{"compound": "ZrW2N4", "space_group": "Cc", "method": "r2SCAN, from the elastic constants", "longitudinal elastic wave velocity of the polycrystalline aggregate [km/s]": 6.51, "shear-wave speed in the polycrystal [km/s]": 3.53, "Debye characteristic temperature from elastic data [K]": 510}
{"compound": "(101)-oriented InMoO3 surface", "space_group": "P-1", "method": "r2SCAN+U", "surface ionization potential [eV]": 5.52}